First-principles data

| compound | space group | theory | result |
|---|---|---|---|
| monoclinic platinum arsenide Pt3As2 | C2/c | r²SCAN | number of 5d electrons per platinum atom in filled states 8.8; Pt 5d-band center vs. EF (occupied states) -3.65 eV; number of 4s electrons per arsenic atom in filled states 1.7; As 4s-band center vs. EF (occupied states) -11.59 eV; number of 4p electrons per arsenic atom in filled states 3.3; As 4p-band center vs. EF (occupied states) -4.64 eV |
| tetragonal cesium rubidium mercury bromide CsRb2Hg2Br7 | I4/mmm | r2SCAN+rVV10 | density-of-states mass of conduction electrons 0.37 m_e; conduction-band effective DOS at 300 K 5.7e+18 per cm³; energy separation to the next conduction band 1.62 eV; effective mass of a hole (m*h) 0.63 m_e; valence band DOS mass 1.8 m_e; VB effective density of states at 300 K 5.8e+19 per cm³ |